Computed values

r2SCAN meta-GGA predicts that Ti2Rh5Au (space group Pbam) has a volume of the conventional unit cell of 229.6 Å³ and a number of formula units Z of 2. r2SCAN meta-GGA gives Zr6IrBiSb (space group P-62m) a volume of the conventional unit cell of 400.8 Å³ and a number of formula units Z of 2. PET-OMAD-S (machine-learned potential) gives CaN2 (space group I4/mmm) a volume of the conventional unit cell of 74.11 Å³, a number of atoms in the cell of 6 and a volume per atom of 12.35 Å³. r2SCAN meta-GGA gives WMoBe4 (space group P-3m1) a volume of the conventional unit cell of 124.6 Å³ and a number of formula units Z of 2. r2SCAN+rVV10 predicts that C5H4CuNS (space group C2/c) has a volume of the conventional unit cell (Z = 12) of 1650 Å³ and a volume per atom of 11.46 Å³. GGA-PBEsol gives Ti4AlC2S (space group P-6m2) a volume of the conventional unit cell of 103.0 Å³ and a number of atoms in the cell of 8. GGA-PBEsol predicts that In4GeS3 (space group Pmmn) has a volume of the conventional unit cell (16 atoms) of 408.7 Å³ and a volume per atom of 25.55 Å³. r2SCAN meta-GGA gives AlCo (space group Pnma) a volume of the conventional unit cell (8 atoms) of 93.52 Å³. r2SCAN meta-GGA gives Zn3V2O8 (space group Cmce) a volume of the conventional unit cell of 575.6 Å³ and a number of formula units Z of 4. r2SCAN+rVV10 predicts that HfZr2O5Te (space group Pmmn) has a volume of the conventional unit cell (Z = 2) of 249.1 Å³. HSE06 hybrid DFT gives CoAl2 (space group Fm-3m) a volume of the conventional unit cell of 174.5 Å³ and a number of atoms in the cell of 12. PET-OMat-S (machine-learned potential) gives MgLi2SiSe3S (space group Cm) a volume of the conventional unit cell of 367.5 Å³, a number of formula units Z of 2 and a volume per atom of 22.97 Å³.